Crystal	Symmetry	Method	Effective mass of electrons [m_e]
Fe1 In1 Na2 O4	P2/m	r²SCAN+U	2.50